Q: What does GFN1-xTB (tight binding) give for In6GaP7 (R3m)?
A: The unit cell volume (hexagonal axes) is 1087 Å³ and the number of formula units Z is 3.

Task: estimate the r²SCAN result for Na2PdBr3Cl (Amm2, #38).
Answer: unit cell volume (14 atoms) 376.0 Å³ and volume per atom 26.86 Å³